DFT results

AgAlSe2 (Pmn21) by r2SCAN → formation energy per atom -0.6 eV per atom
BaCaMn$_{4}$P$_{4}$ (Pm) by PET-OMat-S (machine-learned potential) → formation energy per atom -0.6 eV per atom